With r²SCAN, we obtain for Na6Ca3U2O12 (C2, monoclinic) a hull distance of 37 meV/atom, an E_coh of 5.29 eV per atom, a density of 4.72 g/cc and a ΔE_f with SOC of -2.799 eV per atom. With r2SCAN+U, we obtain for layered LiCoO2 (R-3m) a root-mean-square displacement of Li along one axis at 298 K of 0.107 Å, a root-mean-square displacement of Co along one axis at 298 K of 0.049 Å and a root-mean-square displacement of O along one axis at 298 K of 0.062 Å. With r2SCAN + spin-orbit coupling, we obtain for AuScO2 (P6_3/mmc, hexagonal) a valence-band spin splitting of 0.00 meV, a spin-splitting parameter α of the valence band of 0.00 eV Å, a conduction-band spin splitting of 0.00 meV and a spin-splitting coefficient α for conduction electrons of 0.00 eV Å. With PBEsol + spin-orbit coupling, we obtain for ThPd2Si2 (I4/mmm, tetragonal) a superconducting energy gap of 0.022 meV, a λ_L of 48 nm, a coherence length of 4100 nm, a phonon-enhanced Sommerfeld coefficient of 7.3 mJ/(K² mol of formula units), a sum of the spin-up and spin-down DOS at the Fermi energy of 0.45 per eV per atom and an unscreened plasma frequency of 4.8 eV. Calculations on carbon dioxide (Pnma, orthorhombic) (at 3 GPa) with PET-OMAD-S+D3(BJ) (machine-learned potential) yield a lowest zone-centre optic mode frequency (negative when imaginary) of 51.24 cm-1. Calculations on the Zn2VO(PO4)2 (100) surface (I4cm, tetragonal) (terminated by a half-occupied layer of VO over O, from the bulk band edges) with HSE yield an E_vac − E_VBM of 8.2 eV. Calculations on C2HCsN8 (Pc) with r2SCAN+rVV10 yield a hole effective mass along the a axis of 3.9 m_0. Calculations on YMg5Pt2 (Immm, orthorhombic) with r²SCAN yield a CIELAB lightness of 86, a color coordinate a* of 1, a CIE 1976 b* coordinate of 3 and a metric chroma C*_ab of 4. Calculations on Mn2P4O13 (C222_1, orthorhombic) with HSE yield a theoretical bandgap energy of 3.3 eV. With r²SCAN, we obtain for Gd2TiO5 (P21/c) a main component V_zz of the EFG tensor at Ti of 7.72 ×10²¹ V/m², a Ti quadrupolar asymmetry parameter η_Q of 0.97, a magnitude of e²qQ/h at the Ti site of 46.1 MHz and a highest Ti NQR frequency of 8.89 MHz. With r2SCAN+U, we obtain for BaCrTeO6 (C2) a volume of 15 Å^3/atom. With r2SCAN+rVV10, we obtain for SrPuI6 (C2/c) a magnetic moment per atom of 0.0 μB per atom.